{"compound": "Gd2HfN3", "space_group": "P-3m1", "method": "r2SCAN", "states at the Fermi level per eV per atom of its element (Gd 5d)": 0.25, "states at the Fermi level per eV per atom of its element (Gd 4f)": 0.034, "states at the Fermi level per eV per atom of its element (Hf 5d)": 0.30, "states at the Fermi level per eV per atom of its element (N 2p)": 0.058}
{"compound": "Ca4Zr3TaN8", "space_group": "R-3m", "method": "r2SCAN", "plasma frequency [eV]": 3.38, "rms Fermi velocity [×10⁵ m/s]": 6.49, "resistivity times mean free path [×10⁻¹⁶ Ω m²]": 28.2, "lowest plasma frequency [eV]": 3.32, "highest plasma frequency [eV]": 3.42, "resistivity times mean free path along best axis [×10⁻¹⁶ Ω m²]": 27.9}
{"compound": "Rb3Ti2Cl9", "space_group": "Cmc2_1", "method": "HSE06", "electronic permittivity": 2.97, "refractive index": 1.72, "birefringence": 0.067, "reflectance below the gap": 0.070, "electronic polarisability [Å³ per formula unit]": 35.6}
{"compound": "V4ZnGeC2", "space_group": "P-6m2", "method": "r2SCAN", "lattice constant a [Å]": 2.951, "lattice constant c [Å]": 12.53}
{"compound": "Cs2Na3AgF6", "space_group": "C2", "method": "HSE06+BSE", "binding energy of the lowest direct exciton [eV]": 2.221}
{"compound": "MgTe", "space_group": "Fm-3m", "system": "+1% biaxial strain in the (001) plane", "expt.": "unstrained MgTe (zincblende, F-43m): band gap = 3.4 eV (direct, low temperature)", "method": "GLLB-SC", "calculated smallest direct gap [eV]": 3.431}
{"compound": "GaTi4Te8", "space_group": "F-43m", "method": "HSE06", "sizes of the largest moments within atomic spheres (Ti) [μB]": 0.86}
{"compound": "Ba2Cu3P4", "space_group": "Ibam", "system": "holes in the valence band", "method": "r²SCAN with spin–orbit coupling", "remark": "The undoped crystal's own electrons and holes change the coefficient by 10 μV/K or more up to 10²¹ per cm³ at 300 K, up to 10²¹ at 600 K and up to 10²¹ at 900 K, and the second set's often at heavier doping and lower temperature too. Those values, of which some even have their sign reversed, hang on the overlap, and on giving electrons and holes the same relaxation time. r2SCAN can close a real gap. HSE06 gives these bands no gap", "highest power factor over relaxation time (300 K) [×10¹⁰ W/(m K² s)]": 0.026, "highest power factor over relaxation time (600 K) [×10¹⁰ W/(m K² s)]": 0.0027, "highest power factor over relaxation time (900 K) [×10¹⁰ W/(m K² s)]": 0.020}